crystal & symmetry & method & ratio of the lowest phonon gap's upper edge to its lower (1 if there is no gap) by a learned potential & zero-point energy by a learned potential [meV per atom] & vibrational entropy at 298 K by a learned potential [J/(mol K)] \\
\hline
GeTaWS$_{7}$ & No. 10 & PET-MAD, harmonic, on a structure that the potential relaxed and DFT didn't & 1 & 45.6 & 263 \\